First-principles data

GGA-PBEsol run on marcasite FeS2, -0.75% isotropic strain within the (001) plane finished: lowest zone-center optical phonon frequency (negative if imaginary) = 210.8 cm^-1, Tr(κL)/3 at 300 K = 74.30 W m-1 K-1, direction-averaged lattice contribution to the thermal conductivity at 300 K with every element isotopically pure = 81.13 W m-1 K-1 [expt.: unstrained FeS2 (pyrite, Pa-3): thermal conductivity = 37.9 W/(m K) (273 K)]
GGA-PBEsol run on Cd2Sn2S3Se in Cm finished: lowest zone-center optical phonon frequency (negative if imaginary) = 56.99 cm^-1
GGA-PBEsol run on Cr3Si in Pm-3n, -1.2% biaxial strain in the (110) plane finished: lowest zone-center optical phonon frequency (negative if imaginary) = 220.7 cm^-1
GGA-PBEsol run on tetragonal YNiHgSi2 in I-4m2 finished: lowest zone-center optical phonon frequency (negative if imaginary) = 82.56 cm^-1
rVV10 run on rhombohedral GaTe in R-3m, ε_[11-20] = -1.5%, uniaxial finished: lowest zone-center optical phonon frequency (negative if imaginary) = 44.19 cm^-1
PET-OMAD-S (machine-learned potential) run on Li2MgSiSe3S in P1 finished: lowest zone-center optical phonon frequency (negative if imaginary) = 67.72 cm^-1
PET-MAD-S 1.6 (machine-learned potential) run on cubic Zn6Ag2B in Fm-3m finished: lowest zone-center optical phonon frequency (negative if imaginary) = 52.28 cm^-1
PET-MAD-S 1.6 (machine-learned potential) run on ZrRhPtAu in Pmmm finished: lowest zone-center optical phonon frequency (negative if imaginary) = 97.37 cm^-1
HSE06+D3 run on rhombohedral AlCl3 in R-3, at 6 GPa finished: lowest zone-center optical phonon frequency (negative if imaginary) = 136.3 cm^-1
HSE06 run on cubic Zn2Si in Fm-3m finished: lowest zone-center optical phonon frequency (negative if imaginary) = 137.7 cm^-1
r²SCAN run on tetragonal NaLi2AgI4 in I-42m, ε_[110] = -1.5%, uniaxial finished: lowest zone-center optical phonon frequency (negative if imaginary) = 34.08 cm^-1, mean clamped-ion dielectric constant = 3.199, directionally averaged long-wavelength refractive index = 1.788
MACE-MPA-0 (machine-learned potential) run on rhombohedral PbSc2RuO6 in R3 finished: lowest zone-center optical phonon frequency (negative if imaginary) = 64.37 cm^-1